DFT results

Within r2SCAN+rVV10, C10H26O6P2Sn (space group P-1) is found to have a C$_{11}$ of 26.7 GPa, a C$_{12}$ of 9.7 GPa, a C$_{13}$ of 2.6 GPa, a C$_{22}$ of 19.6 GPa, a C$_{23}$ of 5.9 GPa and a C$_{33}$ of 23.1 GPa. Au$_{2}$Sr$_{2}$Sb(010) surface (space group Immm, No. 71) (film thickness 9.9 Å) was studied in DFT-HSE06, where its E$_{vac}$ − E$_{F}$ equals 3.54 eV. Within DFT-r2SCAN, Al$_{3}$Mn$_{2}$ (space group I4/mmm, No. 139) is found to have a maximum spin moment within an atomic sphere of 3.07 μB. Within HISS+SOC, SnCs$_{2}$Cl$_{2}$I$_{2}$ (space group I4/mmm, No. 139) is found to have a lowest zone-center optical phonon frequency (negative if imaginary) of -100.5 cm^-1. Within DFT-r2SCAN, Hf6SnBi (space group Pm-3) is found to have an imaginary part of the dielectric constant at a wavelength of 633 nm of 19. Within r2SCAN+rVV10, C$_{2}$H$_{7}$O$_{8}$P$_{2}$Yb (space group P-1, No. 2) is found to have a total magnetic moment per atom of 0.05 Bohr magnetons per atom. Within r2SCAN+D3(BJ), GeH$_{3}$F (space group P2$_{1}$/c, No. 14) is found to have a mean atomic volume of 12.8 Å³/atom. Within r2SCAN+rVV10, C$_{2}$H$_{8}$N$_{10}$O$_{2}$ (space group P2$_{1}$/c, No. 14) is found to have a formation energy from the elements of -0.10 eV per atom. Within DFT-r2SCAN, Sc$_{2}$O$_{3}$ (space group R-3c, No. 167) is found to have a u$_{rms}$,∥c(Sc, 298 K) of 0.065 Å, an rms displacement of Sc perpendicular to c at 298 K of 0.062 Å, a u$_{rms}$,∥c(O, 298 K) of 0.075 Å and an rms displacement of O perpendicular to c at 298 K of 0.070 Å. Within PET-MAD-S 1.6+D3(BJ) (machine-learned potential), GaIn$_{3}$Te$_{2}$Se$_{2}$ (space group R3m, No. 160) (remark: without LO-TO splitting) is found to have a highest-frequency Γ mode without LO–TO splitting of 248 cm^-1. MgRb$_{2}$I$_{4}$ (space group I4/mmm, No. 139) was studied in DFT-PBEsol, where its calculated VBM–CBM gap equals 2.64 eV. Within r2SCAN+rVV10, ZnSiN$_{2}$ (120) on LiNbO$_{2}$ (0001) is found to have a work of separation W$_{sep}$ of 1.41 J/m², a minimum distance across the interface d$_{min}$ of 2.05 Å and an interface dipole of 2.03 eV. In$_{2}$ClF (space group P2$_{1}$/m, No. 11) was studied in r2SCAN+rVV10, where its n(F 2p) per atom summed over filled states equals 5.6 and its occupied F 2p band center relative to the valence band maximum equals -6.39 eV. LaP$_{2}$ (space group Cc, No. 9) was studied in HSE06+SOC, where its intrinsic S at T = 600 K (DOS scattering model) equals -573 uV/K and its intrinsic S at T = 900 K (DOS scattering model) equals -488 uV/K. In$_{2}$TeSe (space group Cm, No. 8) was studied in rVV10, where its mean atomic volume equals 34.0 Å³/atom. Within PBEsol+DMFT, Ru$_{3}$WO$_{8}$ (space group Immm, No. 71) is found to have a highest long-lived on-site d-electron moment in the paramagnetic (PM) phase of 0.464 μB, a largest instantaneous d-shell magnetic moment of 1.537 μB and a quasiparticle mass enhancement of 1.519.